Simulation summary

Within r2SCAN shifted to the HSE06 gap, Rb3Tb2DyO6 (C2/m, No. 12) is found to have a static index of refraction (electronic only) of 1.83, a high-frequency dielectric constant of 3.36, a refractive index n (λ = 589 nm) of 1.86, a static electronic birefringence of 0.065, a Δn at 589 nm of 0.070 and an Abbe no. of 41.

Y2SnTe (P4/mmm) was studied in r2SCAN+rVV10, where its average Bader volume of Y equals 17.3 Å³, its average Bader volume of Sn equals 42.7 Å³ and its average Bader volume of Te equals 40.5 Å³.

Sr2Ag (Pnnm, No. 58) was studied in PBEsol (remark: without LO-TO splitting), where its highest phonon wavenumber at q = 0 (without LO–TO splitting) equals 128 cm^-1.

BaInAl (Pnma, No. 62) was studied in r²SCAN, where its average volume per atom equals 29.9 A^3/atom.

Ca2Sc2O5 (P4/mmm, No. 123) was studied in MACE-MPA-0+D3(BJ) (machine-learned potential), where its softest optical mode frequency at q = 0 (negative if unstable) equals -131.3 cm^-1.

Within r2SCAN with HSE06 band edges, a Ta(i) center in lutetium tantalate (I41/a, No. 88) (remark: further charges may be stable; From another starting structure this defect rearranged the whole cell, so a lower form exists, its energies are upper limits, and its levels may be wrong) is found to have an ε(+5/+3) − Ev of 3.60 eV, an Ec − ε(+5/+3) of 2.41 eV, an ε(+3/+1) − Ev of 3.90 eV, an Ec − ε(+3/+1) of 2.11 eV, an ε(+1/0) − Ev of 4.76 eV and a donor ionization energy (+1/0) of 1.25 eV.

ordered Ga0.75Al0.25P0.25As0.75 (Pmm2, No. 25) (under biaxial strain of +1.5% in the (001) plane) was studied in GFN1-xTB (tight binding), where its average volume per atom equals 23.4 A^3/atom.

Sc4W2Sn3C3 (C2/c, No. 15) was studied in r²SCAN, where its average Bader volume of Sc equals 10.4 Å³, its average Bader volume of W equals 16.6 Å³, its average Bader volume of Sn equals 27.0 Å³ and its average Bader volume of C equals 13.7 Å³.

Se on Zn's site in MgZnSe2 (R3m) was studied in HSE06, where its ε(-1/-2) − Ev equals 2.18 eV and its Ec − ε(-1/-2) equals 0.58 eV.

ordered Rb0.25Li0.75InH (Pm, No. 6) was studied in HSE06, where its calculated energy gap equals 0.56 eV.

Within r²SCAN, ordered Mg0.5Zn0.5S (I-42d, No. 122) (at a temperature of 600 K) is found to have a Λ_median of heat-carrying phonons of 92 nm, a median group velocity of heat-carrying phonons of 3.0 km s⁻¹ and a median lifetime of heat-carrying phonons of 24 ps.

Ba2CaS3 (P-3m1) was studied in r2SCAN+rVV10, where its ab-plane effective electron mass equals 0.44 m₀ and its c-axis electron effective mass equals 0.45 m₀.

Within r²SCAN, thulium sesquisulfide (R-3c, No. 167) (at a temperature of 600 K) is found to have an intragranular κ_lat along the a axis (grain size 100 nm) of 1.8 W/(m K), a lattice contribution to the thermal conductivity along b within one grain of size 100 nm of 1.8 W/(m K) and a lattice thermal conductivity κL of an individual 100 nm crystallite along the c axis of 2.1 W/(m K).

Fe7Si2O12 (C2/c, No. 15) was studied in r2SCAN+U, where its energy above the hull (EAH) equals 21 meV/atom and its mass density equals 4.92 g cm⁻³.

Within r2SCAN+U, MnIn2TiO6 (R3, No. 146) (at a temperature of 300 K) is found to have a percentage ratio of third-order to harmonic forces under classical thermal sampling of 16, a 100 × τ_4ph⁻¹/τ_total⁻¹ for heat-carrying modes of 6 and a tunnelling contribution as a percentage of thermal conductivity of 5.

Within r2SCAN+rVV10, C20H16MnN6O10 (P-1, No. 2) is found to have a single-crystal elastic constant C11 of 20.0 GPa, a single-crystal elastic constant C12 of 15.0 GPa, a single-crystal elastic constant C13 of 12.6 GPa, a single-crystal elastic constant C22 of 53.6 GPa, a single-crystal elastic constant C23 of 14.4 GPa and a single-crystal elastic constant C33 of 56.0 GPa.